{"formula": "BiMo6Se8", "sg": "R-3, #148", "case": "Br_Se (4-fold site), sublattice concentration 1/16", "xc": "r2SCAN+SOC", "remark": "doubtful: the cells may differ in a second way, such as a distortion that only some of them made, so their differences needn't come from the stated change", "DOS within ~0.4 eV of EF [states/eV per atom]": 0.379}
{"formula": "RbLiMg2Cl6", "sg": "C2/c", "xc": "r2SCAN+rVV10", "calculated lowest direct bandgap [eV]": 5.57}